First-principles data

Calculations on MgHfIrPd [F-43m] with r²SCAN yield a wavelength (dip in reflectance) of 480 nm and a reflectance (dip in reflectance) of 33 %.
Calculations on a F monovacancy (VF) in orthorhombic BaF2 (site 4c at 0.47 0.25 0.83, in the growth that favours it most) with r2SCAN with HSE06 band edges yield a formation energy with Fermi level in mid gap of -1.77 eV.